Simulation summary

crystal; space group; functional; remark; result
sodium gallium sulfide Na₄GaS₃; No. 82; r2SCAN meta-GGA; -; "cell volume 742.1 Å³; number of formula units Z 4"
Pb2BiAuTe2S3; Pmmn; r2SCAN+rVV10; -; "cell volume 476.6 Å³; number of atoms in the cell 18; volume per atom 26.48 Å³"
NaCl-type lanthanum monotelluride; -; DFT (PBEsol); -; volume of the unit cell (Z = 4) 261.0 Å³
Mn₂TaGa intermetallic; No. 123; r2SCAN meta-GGA; -; unit cell volume (Z = 1) 58.92 Å³
Pb2SSe; R-3m; LAK; -; "cell volume (hexagonal axes) 355.9 Å³; number of formula units Z 3; volume per atom 29.66 Å³"
holmium silver selenide HoAgSe₂; No. 19; r2SCAN+rVV10; -; unit cell volume (Z = 4) 385.1 Å³
IrCuAl2; P4/mmm; DFT (PBE); -; "volume of the conventional unit cell 54.27 Å³; number of formula units Z 1; volume per atom 13.57 Å³"
LaCu₄Pd intermetallic; No. 216; TM; -; "unit cell volume 360.2 Å³; number of formula units Z 4"
Ti3VC2N2; Cmmm; r2SCAN+SOC; -; "unit-cell volume 151.8 Å³; number of atoms in the cell 16; volume per atom 9.485 Å³"
cesium antimony bromide; No. 164; RPBE; -; "cell volume V 650.7 Å³; number of formula units Z 1"
Cs2Po2O5; Amm2; HSE06 hybrid DFT; -; unit cell volume (18 atoms) 409.1 Å³
NiAs-type titanium monoantimonide; No. 194; r2SCAN meta-GGA; -; cell volume V (Z = 2) 88.20 Å³
SrMg₂Bi₂ intermetallic; No. 164; PET-MAD-S 1.6+D3(BJ) (machine-learned potential); -; "volume of the unit cell 158.4 Å³; number of atoms in the cell 5"
silver gallium aluminum oxide Ag₂GaAlO₄; No. 164; r2SCAN meta-GGA; -; "unit-cell volume 92.00 Å³; number of formula units Z 1; volume per atom 11.50 Å³"
FeNiGa₂ intermetallic; No. 123; r2SCAN meta-GGA; -; "cell volume V 48.96 Å³; number of atoms in the cell 4"
gamma-uranium trioxide; No. 141; r2SCAN meta-GGA; -; "conventional cell volume 961.9 Å³; number of formula units Z 16"
face-centered cubic rhodium; -; LAK; -; volume of the unit cell (4 atoms) 58.03 Å³
gold germanide AuGe₂; No. 225; DFT (PBEsol); -; "cell volume 240.1 Å³; number of atoms in the cell 12"
Cs2SnCl4Br2; C2/m; r2SCAN+D3(BJ); -; unit cell volume (Z = 2) 578.0 Å³
hexagonal indium nitride; -; DFT (PBEsol); -; cell volume (4 atoms) 61.91 Å³
tantalum platinum selenide Ta₂PtSe₇; No. 12; r2SCAN+rVV10; -; "unit-cell volume 895.6 Å³; number of formula units Z 4"
NaIn3Te4; I422; HSEsol; -; unit cell volume (16 atoms) 490.2 Å³
AlNi4Sb; F-43m; DFT (PBEsol); -; unit-cell volume (Z = 4) 304.8 Å³
LaMnCoGe2; I-4m2; HSEsol; doubtful; "volume of the conventional unit cell 186.1 Å³; number of atoms in the cell 10; volume per atom 18.61 Å³"
MoSeI; F-43m; r2SCAN+D4; -; "unit cell volume 1175 Å³; number of formula units Z 16; volume per atom 24.47 Å³"
Ge₂SeS; No. 26; rev-vdW-DF2; -; "unit cell volume 178.5 Å³; number of formula units Z 2; volume per atom 22.31 Å³"
tantalum niobium sulfide TaNbS₈; No. 89; DFT (PBE); -; "unit cell volume 190.2 Å³; number of formula units Z 1"
MgSc₃Pd₂ intermetallic; No. 123; optB88-vdW; -; "cell volume 116.1 Å³; number of formula units Z 1; volume per atom 19.36 Å³"
HoCo9In2; P4/mbm; DFT (PBE); -; cell volume (24 atoms) 327.8 Å³
Si₂SnGeO₈; No. 35; PET-MAD-S 1.6 (machine-learned potential); -; conventional cell volume (24 atoms) 220.5 Å³
SrSn₅ intermetallic; No. 191; rev-vdW-DF2; -; "cell volume V 181.3 Å³; number of atoms in the cell 6; volume per atom 30.22 Å³"
SrCa3Au6Ag2; F222; r2SCAN meta-GGA; -; volume of the conventional unit cell (48 atoms) 1129 Å³